Simulation summary

We ran r²SCAN+rVV10 on amorphous Zr-Ti-Hf-Mg-O (cation ratio Zr:Ti:Hf:Mg = 47:31:11:11) (remark: a learned potential made the glass; this method failed its lab check; its conductivities tend to be low) and found that its Allen–Feldman (AF) thermal conductivity at T = 300 K is 1.07 W/m-K and its thermal diffusivity at 300 K is 0.410 mm²/s.
We ran r²SCAN+rVV10 on CsTlI4 (space group P21/c) and found that its barycentre of the filled part of the I 5p band referenced to the valence band edge E_v is -1.32 eV.
When Rh3Zn7 (space group C2/m) is calculated with r2SCAN, the Rh 4d PDOS at E_F (states/eV/Rh atom) is 0.37 and the Zn 3d PDOS at E_F (states/eV/Zn atom) is 0.007.
We ran SOGGA on MgNb2S4 (space group Pnnm) (remark: doubtful) and found that its electron band mass is 0.52 m_0.
When Y6In5Ga (space group Cmmm) is calculated with r2SCAN, the width of the hyperbolic frequency range is 0.00 eV and the average interband contribution to Im(ε) in the 800–2500 nm range is 30.
When β-CuAlCl4 is calculated with r²SCAN+rVV10 and r²SCAN, the dimensionless Fröhlich coupling strength for electrons is 1.60, the conduction-band polaron binding energy is 47 meV, the electron polaron effective mass is 0.55 m_0, the Frohlich coupling strength for holes is 7.77 and the effective longitudinal optical phonon frequency is 29 meV.
When Heusler Fe2VAl is calculated with r2SCAN, the F_vib(50 K) is 54 meV per atom, the F_vib(100 K) is 53 meV per atom, the F_vib(200 K) is 46 meV per atom, the F_vib(298 K) is 29 meV per atom, the F_vib(600 K) is -59 meV per atom and the F_vib(1000 K) is -235 meV per atom.
When Zr4AlC3 (space group P63/mmc) is calculated with r2SCAN, the reflectance trough wavelength is 480 nm and the R_min at the reflectivity dip is 43 %.
We ran r2SCAN on Rb3TeO3F3 (space group R3) and found that its minimum Te–O interatomic distance is 1.83 Å, its minimum Te–F interatomic distance is 2.02 Å, its minimum Rb–O interatomic distance is 2.70 Å and its minimum Rb–F interatomic distance is 2.75 Å.
When Sr2IrCd (space group Cm) (+2.25% biaxial strain in the (001) plane) is calculated with r2SCAN, the lowest zone-center optical phonon frequency (negative if imaginary) is 75.41 cm⁻¹.
We ran r²SCAN+rVV10 on Fe3Pd4 (space group R3) and found that its net spin moment is 1.5 μB/atom.
We ran r²SCAN+rVV10 on MnMoS4 (space group P-6m2) and found that its calculated bandgap energy is 0.6 eV.
We ran r²SCAN+rVV10 on paraelectric SbSI (space group Pnma) and found that its ΔE(VB1–VB2) is 0.00 eV.
When Cs2PdSb2 (space group Cmcm) is calculated with r²SCAN+rVV10, the root-mean-square displacement of Cs along one axis at 0 K is 0.053 Å, the root-mean-square displacement of Pd along one axis at 0 K is 0.050 Å and the root-mean-square displacement of Sb along one axis at 0 K is 0.047 Å.
We ran r2SCAN on a dilute Cu dopant in V2AlC MAX phase (remark: it replaces Al) and found that its ΔH_sol at saturation is 0.37 eV and its ΔV on adding the solute is -1.7 Å³ per solute atom.
When S on N's site in Sr3P6O6N8 (space group P-3) (site 6g at 0.03 0.33 0.39) is calculated with r²SCAN with HSE06 band edges (remark: further charges may be stable), the ZPL (h⁺ capture at q = -1) is 3.61 eV, the lattice reorganization energy λ (h⁺ capture, initial q = -1) is 1.45 eV, the mean phonon energy ħω for hole capture at q = -1 is 64 meV, the lower-bound estimate of the Huang–Rhys parameter S for hole trapping in charge state -1 is 22.5, the classical barrier height E_b for nonradiative h⁺ capture at q = -1 is 0.80 eV and the emission peak energy for radiative hole capture in charge state -1 is 2.16 eV.